First-principles data

## chalcopyrite MgGeAs₂
PET-OMat-S (machine-learned potential) results
cell volume (16 atoms): 409.5 Å³

## RbKAu [Pnma]
r²SCAN results
cell volume (Z = 4): 488.2 Å³
volume per atom: 40.68 Å³

## SrZn₂As₂ [P3̄m1]
r2SCANh results
cell volume (Z = 1): 111.7 Å³

## Ca₂Pt₃ZnSn₄ [P4̄m2]
r²SCAN results
cell volume: 223.4 Å³
number of atoms in the cell: 10